r²SCAN+U gives the O 1s XPS peak of manganese selenate (MnSeO4) (Cmcm, orthorhombic) an electron binding energy with the valence band edge Ev taken as zero of 530.19 eV.

HSE06 gives the Cd 3d5/2 XPS peak of cadmium tin phosphide chalcopyrite an electron binding energy with the valence band edge Ev taken as zero of 401.92 eV.